First-principles data

LiAg<sub>2</sub>Cd (#225) by GGA-PBEsol => unit cell volume (Z = 4) 270.6 Å³
ZrNbAs<sub>2</sub> (#186) by HSE => unit cell volume (Z = 2) 151.7 Å³, volume per atom 18.96 Å³
Ni<sub>3</sub>Al<sub>4</sub> (#8) by GGA-PBEsol => unit cell volume 180.3 Å³, number of formula units Z 2
KTlO2 (P-3m1) by MS2 => unit cell volume (Z = 1) 64.25 Å³
ordered CdS<sub>0.5</sub>Se<sub>0.5</sub> (#166) by PET-OMAD-S (machine-learned potential) => unit cell volume (hexagonal axes, 12 atoms) 252.4 Å³, volume per atom 21.03 Å³
Cs<sub>2</sub>Sb<sub>3</sub>Te<sub>6</sub> (#12) by r2SCAN+rVV10 => unit cell volume 826.1 Å³, number of formula units Z 2
Re<sub>2</sub>WMoO<sub>12</sub> (#99) by GGA-PBEsol => unit cell volume 214.4 Å³, number of formula units Z 1
Hf<sub>2</sub>TiN<sub>3</sub> (#71) by HISS => unit cell volume 130.1 Å³, number of atoms in the cell 12